| Compound | Symmetry | Functional | Result |
|---|---|---|---|
| Pd5Mn | P-62m, no. 189 | r²SCAN | unit cell volume 89.76 Å³; number of formula units Z 1 |
| Rh5Mo | P-62m, no. 189 | PET-OMAD-S (machine-learned potential) | volume of the conventional unit cell (Z = 1) 81.95 Å³ |
| Cd3N | P-6m2 | r²SCAN | unit cell volume (Z = 1) 71.48 Å³; volume per atom 17.87 Å³ |
| CsZr2As3O12 | R-3c, no. 167 | HSE06 | volume of the conventional unit cell (hexagonal axes) 1783 Å³; number of atoms in the cell 108; volume per atom 16.51 Å³ |
| SnZr2Sc | Cmcm, no. 63 | r²SCAN | conventional cell volume (16 atoms) 381.4 Å³ |
| W5Ta4 | P-3m1, no. 164 | PET-OMAD-S (machine-learned potential) | cell volume V 148.1 Å³; number of atoms in the cell 9 |
| HgNa2K3F9 | P-3m1, no. 164 | r²SCAN | unit-cell volume 244.2 Å³; number of atoms in the cell 15 |
| MnCoPdNi | Pmm2 | SevenNet-0 (machine-learned potential) | cell volume (4 atoms) 50.44 Å³ |
| InSmSrS4 | Pnma, no. 62 | r²SCAN+rVV10 | conventional cell volume 653.5 Å³; number of formula units Z 4 |
| HgS | P63mc, no. 186 | LDA | unit cell volume 198.8 Å³; number of formula units Z 4 |
| AlGa2N3 | I-4m2, no. 119 | PBEsol | unit cell volume 132.9 Å³; number of atoms in the cell 12 |
| Ga2TeSe | R3m, no. 160 | PBE+D3(BJ) | unit cell volume (hexagonal axes) 324.6 Å³; number of formula units Z 3 |
| SiGe5N8 | R-3m | r²SCAN | unit-cell volume (hexagonal axes) 404.7 Å³; number of atoms in the cell 42 |
| RuPuCsO6 | Imma, no. 74 | r²SCAN+U | volume of the conventional unit cell 592.2 Å³; number of formula units Z 4; volume per atom 16.45 Å³ |
| Al3GaIn3Sb7 | R3m, no. 160 | PET-MAD-S 1.6 (machine-learned potential) | volume of the unit cell (hexagonal axes, Z = 3) 1331 Å³ |
| Ti2Nb3HfN6 | P3m1, no. 156 | HSE06 | volume of the conventional unit cell (Z = 1) 123.2 Å³; volume per atom 10.27 Å³ |
| Bi5Ti3Cs | P6/mmm, no. 191 | optB86b-vdW | conventional cell volume (9 atoms) 271.1 Å³ |
| Sc4Y2CaSrSi4S4 | P21/m, no. 11 | r²SCAN | unit cell volume 654.7 Å³; number of atoms in the cell 32 |
| PtNbSiP | P4/nmm, no. 129 | MACE-MPA-0 (machine-learned potential) | unit cell volume 122.4 Å³; number of formula units Z 2; volume per atom 15.31 Å³ |
| ScBaHO2 | P3221, no. 154 | r²SCAN | cell volume V 216.0 Å³; number of atoms in the cell 15 |
| NbTaSnSO5 | Cm, no. 8 | PBEsol | volume of the unit cell 294.6 Å³; number of atoms in the cell 18 |
| Ba2Ge3O8 | P21/c, no. 14 | r²SCAN0 | cell volume 871.0 Å³; number of atoms in the cell 52; volume per atom 16.75 Å³ |
| ReVSe4 | P-6m2, no. 187 | rev-vdW-DF2 | cell volume V 119.1 Å³; number of atoms in the cell 6 |
| TiSi | Cmcm, no. 63 | r²SCAN+rVV10+SOC | unit cell volume 117.3 Å³; number of formula units Z 4 |
| Sn2Ag2Y | P4/nmm, no. 129 | r²SCAN | volume of the conventional unit cell (10 atoms) 236.0 Å³ |
| LaSbS2Br2 | P21/c, no. 14 | MS2 | cell volume V (Z = 8) 1390 Å³ |
| ordered CdS0.625Se0.375 | P3m1, no. 156 | PET-OMat-S (machine-learned potential) | unit-cell volume 440.3 Å³; number of atoms in the cell 16 |
| Rh2Ni7Y3 | R-3m, no. 166 | r²SCAN | cell volume V (hexagonal axes) 533.2 Å³; number of atoms in the cell 36 |
| Bi2Zr3N2 | R-3m, no. 166 | r²SCAN | unit-cell volume (hexagonal axes) 406.8 Å³; number of formula units Z 3; volume per atom 19.37 Å³ |
| VPbO3 | P4mm, no. 99 | r²SCAN+U+rVV10 | unit cell volume 66.10 Å³; number of formula units Z 1 |
| Al2Ga3InAs2Sb4 | P1, no. 1 | HSE06 | unit cell volume 334.4 Å³; number of atoms in the cell 12; volume per atom 27.87 Å³ |
| Ni3Ge2 | P63/mcm, no. 193 | r²SCAN | volume of the conventional unit cell (60 atoms) 754.2 Å³ |